First-principles data

Within PBE0, Mo substituting for In paired with Hf substituting for In (Mo_In–Hf_In) in c-In2O3 (remark: Hf_In–Mo_In(+4) may not be converged) is found to have a transition level above valence band (+4/+3) of 1.69 eV.
Within DD-RSH-CAM, Li substituting for Sr (Li_Sr) in SrHfO3 (strontium hafnium oxide) [Pnma] is found to have a transition level above valence band (+1/0) of 1.48 eV, a transition level below conduction band (+1/0) of 5.73 eV, a transition level above valence band (0/-1) of 1.90 eV and a transition level below conduction band (0/-1) of 5.31 eV.
Within r2SCAN with HSE06 band edges, a Se vacancy (V_Se) in Cu2SiSeS2 [Imm2] (remark: further charges may be stable) is found to have a transition level above valence band (-1/-2) of 0.32 eV and a transition level below conduction band (-1/-2) of 0.95 eV.
N substituting for Te (N_Te) in defect chalcopyrite Ga2ZnTe4 was studied in HSE06 hybrid DFT (remark: further charges may be stable), where its transition level above valence band (0/-1) equals 0.08 eV and its transition level below conduction band (0/-1) equals 1.72 eV.